Within r²SCAN+rVV10, Cs3Rb4NaCl8 (R-3m, rhombohedral) is found to have a field gradient Vzz (Cs) of 4.18 ×10²¹ V/m², a field gradient's asymmetry (Cs) of 0.64, a quadrupole coupling size (Cs) of 0.347 MHz, a highest NQR line (Cs) of 0.071 MHz, a field gradient Vzz (Na) of -0.134 ×10²¹ V/m² and a field gradient's asymmetry (Na) of 0.00.
Ba3Ca12Mg (P4/mmm, tetragonal) was studied in r²SCAN, where its field gradient Vzz (Mg) equals 0.44 ×10²¹ V/m², its field gradient's asymmetry (Mg) equals 0.00, its quadrupole coupling size (Mg) equals 2.14 MHz and its highest NQR line (Mg) equals 0.641 MHz.
Within r²SCAN, TiAs2O7 (C2/c) is found to have a field gradient Vzz (Ti) of -1.54 ×10²¹ V/m², a field gradient's asymmetry (Ti) of 0.79, a quadrupole coupling size (Ti) of 9.21 MHz, a highest NQR line (Ti) of 1.84 MHz, a field gradient Vzz (As) of 9.86 ×10²¹ V/m² and a field gradient's asymmetry (As) of 0.20.
Within r²SCAN+rVV10, GaPSe2S2 (C2, monoclinic) is found to have a field gradient Vzz (Se) of 41.3 ×10²¹ V/m², a field gradient's asymmetry (Se) of 0.97, a field gradient Vzz (S) of 17.6 ×10²¹ V/m², a field gradient's asymmetry (S) of 0.82, a quadrupole coupling size (S) of 29.6 MHz and a highest NQR line (S) of 16.4 MHz.
Within r²SCAN+U+rVV10, BaSr2MnCl8 (P2/m, monoclinic) is found to have a field gradient Vzz (Ba) of 10.2 ×10²¹ V/m², a field gradient's asymmetry (Ba) of 0.39, a quadrupole coupling size (Ba) of 58.2 MHz, a highest NQR line (Ba) of 29.8 MHz, a field gradient Vzz (Sr) of 3.20 ×10²¹ V/m² and a field gradient's asymmetry (Sr) of 0.06.
RbMg4Bi2As (P4/mmm, tetragonal) was studied in r²SCAN+rVV10, where its field gradient Vzz (Rb) equals -0.47 ×10²¹ V/m², its field gradient's asymmetry (Rb) equals 0.00, its quadrupole coupling size (Rb) equals 1.53 MHz, its highest NQR line (Rb) equals 0.766 MHz, its field gradient Vzz (Mg) equals -1.65 ×10²¹ V/m² and its field gradient's asymmetry (Mg) equals 0.24.
Within r²SCAN, La6Ru2RhPt (R3, rhombohedral) is found to have a field gradient Vzz (Rh) of -7.77 ×10²¹ V/m² and a field gradient's asymmetry (Rh) of 0.00.
Within r²SCAN, ThOs2 (Fd-3m, cubic) is found to have a field gradient Vzz (Th) of 0.00 ×10²¹ V/m².